Calculated properties

lanthanum nitride (space group P63/mmc) | DFT-LDA | unit-cell volume (Z = 2): 83.37 Å³
W4SSe7 (space group P3m1) | PET-MAD-S 1.6+D3(BJ) (machine-learned potential) | unit-cell volume (12 atoms): 244.9 Å³